Simulation summary

Formula & Symmetry & Functional & Result \\
\hline
WV3S4Te4 & P-6m2 & PBEsol+DMFT & γ 64.85 mJ/(mol K²) \\
NiPt$_5$Rh$_2$ & I4/mmm, No. 139 & PBEsol+DMFT & γ 41.416 mJ/(mol K²) \\
NiPd$_6$Pt$_2$ & C2/m, No. 12 & DFT (r2SCAN) & E_above_hull 40 meV/atom; cohesion energy 4.53 eV atom⁻¹; electronic density of states at the Fermi level N(E$_F$) 1.22 per eV per atom; bare Sommerfeld coefficient 25.83 mJ/(mol K²); density 13.69 g/cc; formation enthalpy with spin-orbit coupling -0.014 eV atom⁻¹ \\
Ta$_4$MoOSe$_9$ & R3m, No. 160 & r²SCAN+rVV10 & E_above_hull 105 meV/atom; cohesion energy 5.44 eV atom⁻¹; electronic density of states at the Fermi level N(E$_F$) 0.43 per eV per atom; bare Sommerfeld coefficient 15.3 mJ/(mol K²); density 8.26 g/cc; formation enthalpy with spin-orbit coupling -0.999 eV atom⁻¹ \\
La3NiPt2Zn3 & P-62m & DFT (r2SCAN) & E_above_hull 16 meV/atom; cohesion energy 4.35 eV atom⁻¹; electronic density of states at the Fermi level N(E$_F$) 0.71 per eV per atom; bare Sommerfeld coefficient 15.12 mJ/(mol K²); density 9.24 g/cc; formation enthalpy with spin-orbit coupling -0.754 eV atom⁻¹ \\
hexagonal Sb2Te & P-3m1 & r²SCAN+rVV10 & E_above_hull 6 meV/atom; cohesion energy 2.77 eV atom⁻¹; electronic density of states at the Fermi level N(E$_F$) 0.05 per eV per atom; bare Sommerfeld coefficient 0.36 mJ/(mol K²); density 6.46 g/cc; formation enthalpy with spin-orbit coupling -0.062 eV atom⁻¹ \\
BaInIrO6 & P312 & DFT (r2SCAN) & E_above_hull 123 meV/atom; cohesion energy 4.67 eV atom⁻¹; electronic density of states at the Fermi level N(E$_F$) 0.62 per eV per atom; bare Sommerfeld coefficient 13.14 mJ/(mol K²); density 6.22 g/cc; formation enthalpy with spin-orbit coupling -1.509 eV atom⁻¹ \\
Hg$_2$HfCl$_5$ & P$\bar{1}$, No. 2 & r²SCAN+rVV10 & E_above_hull 82 meV/atom; cohesion energy 3.31 eV atom⁻¹; electronic density of states at the Fermi level N(E$_F$) 0.06 per eV per atom; bare Sommerfeld coefficient 1.20 mJ/(mol K²); density 5.64 g/cc; formation enthalpy with spin-orbit coupling -1.462 eV atom⁻¹ \\
Ir$_2$Co$_5$ & R$\bar{3}$m, No. 166 & PBEsol+DMFT & γ 71.89 mJ/(mol K²) \\
In4SnGeS8 & R3m & r²SCAN+rVV10 & E_above_hull 108 meV/atom; cohesion energy 3.62 eV atom⁻¹; electronic density of states at the Fermi level N(E$_F$) 0.17 per eV per atom; bare Sommerfeld coefficient 5.6 mJ/(mol K²); density 4.45 g/cc; formation enthalpy with spin-orbit coupling -0.560 eV atom⁻¹ \\
Ti$_2$NbFe & P4/mmm, No. 123 & DFT (r2SCAN) & E_above_hull 48 meV/atom; cohesion energy 5.18 eV atom⁻¹; electronic density of states at the Fermi level N(E$_F$) 0.71 per eV per atom; bare Sommerfeld coefficient 6.76 mJ/(mol K²); density 6.60 g/cc \\
LaAg$_3$(CN)$_6$·3H$_2$O & P6$_3$/mcm, No. 193 & r²SCAN+rVV10 & lattice vibrational entropy at 50 K 82 J/(mol K); lattice vibrational entropy at 100 K 202 J/(mol K); lattice vibrational entropy at 200 K 410 J/(mol K); lattice vibrational entropy at 298 K 570 J/(mol K); lattice vibrational entropy at 600 K 895 J/(mol K); lattice vibrational entropy at 1000 K 1158 J/(mol K) \\